Li2SnSe3 [Imm2] by DFT-PBEsol → unit cell volume (12 atoms) 300.6 Å³
Mg2AuGa3 [Pmm2] by r2SCAN+rVV10 → volume of the unit cell (Z = 1) 108.5 Å³